{"compound": "RuPbO3", "space_group": "Pm-3m, cubic", "method": "DFT-PBE", "unit cell volume (Z = 1) [Å³]": 63.50}
{"compound": "SnGeSi6", "space_group": "P3m1, trigonal", "method": "DFT-HSE06", "volume of the conventional unit cell [Å³]": 176.3, "number of formula units Z": 1, "volume per atom [Å³]": 22.04}
{"compound": "AlCo", "space_group": "P213, cubic", "method": "PET-MAD-S 1.6 (machine-learned potential)", "cell volume V [Å³]": 94.24, "number of atoms in the cell": 8}
{"compound": "Au4MnCu", "space_group": "P2/m", "method": "BEEF-vdW", "volume of the unit cell [Å³]": 102.8, "number of formula units Z": 1}
{"compound": "SbBiTeSe2", "space_group": "Cm, monoclinic", "method": "rVV10", "unit cell volume [Å³]": 628.3, "number of atoms in the cell": 20, "volume per atom [Å³]": 31.42}
{"compound": "Au8In2Bi", "space_group": "P-1", "method": "MACE-MPA-0 (machine-learned potential)", "remark": "doubtful", "cell volume (Z = 1) [Å³]": 229.4}
{"compound": "Hg2CdZnSeS2Te", "space_group": "Pm, monoclinic", "method": "PET-OMat-S (machine-learned potential)", "cell volume V [Å³]": 225.4, "number of atoms in the cell": 8}
{"compound": "HBSO5", "space_group": "I212121", "method": "DFT-PBE", "unit cell volume (32 atoms) [Å³]": 361.9, "volume per atom [Å³]": 11.31}
{"compound": "LiAsSe2", "space_group": "R3m, rhombohedral", "method": "PET-OMAD-S (machine-learned potential)", "unit cell volume (hexagonal axes) [Å³]": 247.6, "number of formula units Z": 3}
{"compound": "BiIn2LiSe2", "space_group": "I-4m2, tetragonal", "method": "PET-OMAD-S (machine-learned potential)", "unit-cell volume [Å³]": 353.7, "number of formula units Z": 2}
{"compound": "SnGeO4", "space_group": "Pmmm, orthorhombic", "method": "rigid-ion Morse (force field)", "unit cell volume [Å³]": 128.3, "number of formula units Z": 2, "volume per atom [Å³]": 10.69}
{"compound": "Au3Ni2Ti3", "space_group": "P-62m, hexagonal", "method": "DFT-HSE06", "cell volume V (8 atoms) [Å³]": 120.7, "volume per atom [Å³]": 15.09}
{"compound": "Mo2BiCsO8", "space_group": "P-3m1, trigonal", "method": "SCAN", "unit-cell volume (12 atoms) [Å³]": 261.1}
{"compound": "HfCu2O4", "space_group": "I41/a, tetragonal", "method": "r2SCAN+rVV10", "unit cell volume (Z = 4) [Å³]": 279.2}
{"compound": "PtK2Br6", "space_group": "P4/mnc, tetragonal", "method": "DFT-PBEsol", "unit-cell volume [Å³]": 533.3, "number of atoms in the cell": 18, "volume per atom [Å³]": 29.63}
{"compound": "VZrN2", "space_group": "P4/mmm, tetragonal", "method": "PET-OMat-S (machine-learned potential)", "cell volume (Z = 1) [Å³]": 43.00}
{"compound": "Ti6BSi2", "space_group": "P-62m, hexagonal", "method": "PET-OMAD-S (machine-learned potential)", "unit cell volume [Å³]": 128.5, "number of formula units Z": 1}
{"compound": "L12 NiFe3", "method": "SevenNet-l3i5 (machine-learned potential)", "unit cell volume (4 atoms) [Å³]": 46.35}
{"compound": "SiSn", "space_group": "P63mc", "method": "PET-MAD-S 1.6 (machine-learned potential)", "conventional cell volume (4 atoms) [Å³]": 109.6, "volume per atom [Å³]": 27.39}
{"compound": "As2S2Te", "space_group": "R3m, rhombohedral", "method": "optPBE-vdW", "conventional cell volume (hexagonal axes, Z = 3) [Å³]": 359.4}
{"compound": "Sn2AlGaRh4", "space_group": "Pmmm, orthorhombic", "method": "MACE-MPA-0 (machine-learned potential)", "unit cell volume [Å³]": 123.8, "number of formula units Z": 1}
{"compound": "Al3Rh2Ru", "space_group": "P4/mmm, tetragonal", "method": "DFT-HSE06", "cell volume V [Å³]": 78.50, "number of atoms in the cell": 6}
{"compound": "HfGeO4", "space_group": "I41/a, tetragonal", "method": "optB86b-vdW", "unit cell volume (24 atoms) [Å³]": 249.8}
{"compound": "ZnCu2GeTe4", "space_group": "Ama2, orthorhombic", "method": "SG4", "unit cell volume (Z = 4) [Å³]": 847.9}
{"compound": "In6Se5S", "space_group": "Cm", "method": "rev-vdW-DF2", "cell volume (Z = 2) [Å³]": 704.3}
{"compound": "NaSi3BO8", "space_group": "P-1", "method": "LAK", "unit cell volume (Z = 2) [Å³]": 291.7, "volume per atom [Å³]": 11.22}
{"compound": "NbMnYO6", "space_group": "P312, trigonal", "method": "PBE+U", "unit cell volume [Å³]": 112.5, "number of formula units Z": 1}
{"compound": "α-Sn", "space_group": "Fd-3m", "method": "MS1", "unit cell volume (8 atoms) [Å³]": 281.7}
{"compound": "Tl5Sm3", "space_group": "Cmcm, orthorhombic", "method": "DFT-r2SCAN", "volume of the unit cell [Å³]": 885.1, "number of atoms in the cell": 32}
{"compound": "Heusler ZnCo2Ge", "method": "DFT-r2SCAN", "unit cell volume [Å³]": 184.3, "number of formula units Z": 4}
{"compound": "PdIrGe", "space_group": "P4/nmm, tetragonal", "method": "DFT-PBE", "cell volume V (Z = 2) [Å³]": 96.41, "volume per atom [Å³]": 16.07}
{"compound": "Ni2CoAl6", "space_group": "P-31m, trigonal", "method": "PET-OMat-S (machine-learned potential)", "cell volume [Å³]": 123.7, "number of atoms in the cell": 9, "volume per atom [Å³]": 13.75}